1. As4La5Te (Immm): r²SCAN+rVV10 volume 30.2 Å³/atom
2. ZrNb3O6 (R-3): MS1 volume 14.1 Å³/atom